Calculated properties

Compound; Space group; Theory; Result
SnGe4; R3m; MS2; "unit cell volume (hexagonal axes) 757.6 Å³; number of formula units Z 6"
Zn7S3Te2Se2; Imm2; Stillinger-Weber (force field); "unit cell volume 650.4 Å³; number of formula units Z 2"